DFT results

Compound & Space group & Method & Result \\
\hline
AgGaS$_2$(101)/CuGaSe$_2$(101) junction & - & r2SCAN+rVV10 with HSE06 band edges & valence band offset of AgGaS$_2$ with respect to CuGaSe$_2$ -0.829 eV; conduction band offset of AgGaS$_2$ with respect to CuGaSe$_2$ 0.0783 eV \\
trigonal InGa$_5$As$_6$ & P31m, #157 & DFT (PBEsol) & bulk modulus 67 GPa \\